Calculated properties

## Li3MnF5 (space group P-1)
r2SCAN+U results
distance to the next valence band of its spin: 0.32 eV
distance to the valence top of the other spin: 0.27 eV

## Ba3CeNp2O9 (space group P-3m1)
r²SCAN results
distance to the next valence band of its spin: 0.01 eV

## monoclinic K$_{2}$FeO$_{3}$ (space group C2/c)
r2SCAN+U results
distance to the next valence band of its spin: 0.40 eV

## monoclinic Na$_{3}$AgNp$_{2}$Te$_{6}$ (space group C2/m)
r2SCAN+rVV10 results
distance to the next valence band of its spin: 0.00 eV

## monoclinic MgCrO(PO$_{4}$) (space group C2/c)
r2SCAN+U results
distance to the next valence band of its spin: 0.00 eV

## trigonal CsMnIO$_{6}$ (space group P312)
r²SCAN results
distance to the next valence band of its spin: 0.17 eV

## monoclinic Sr$_{2}$FeWO$_{6}$
r2SCAN+U results
distance to the next valence band of its spin: 0.00 eV

## monoclinic AgCoIO$_{6}$ (space group C2)
r²SCAN results
distance to the next valence band of its spin: 0.00 eV

## weberite-type Gd$_{3}$NbO$_{7}$ (space group Cmcm)
r²SCAN results
distance to the next valence band of its spin: 0.05 eV

## monoclinic Co$_{3}$(P$_{2}$O$_{7}$)$_{2}$ (space group P2$_{1}$/c)
r2SCAN+U results
distance to the next valence band of its spin: 0.51 eV

## trigonal NaPbCuF$_{6}$ (space group P312)
r²SCAN results
distance to the next valence band of its spin: 0.07 eV

## trigonal MnTaVO$_{6}$ (space group P$\bar{3}$1c)
r2SCAN+U results
distance to the next valence band of its spin: 0.04 eV

## tetragonal Li$_{2}$YPuF$_{8}$ (space group I$\bar{4}$)
r²SCAN results
distance to the next valence band of its spin: 0.33 eV

## monoclinic Tl$_{2}$SrPu$_{3}$O$_{12}$ (space group C2/m)
r²SCAN results
distance to the next valence band of its spin: 0.23 eV

## CaLa2Cr2Ti2O12 (space group C2)
r2SCAN+U results
distance to the next valence band of its spin: 0.00 eV

## Cr2(SO4)3 (space group R-3)
r2SCAN+U results
distance to the next valence band of its spin: 0.04 eV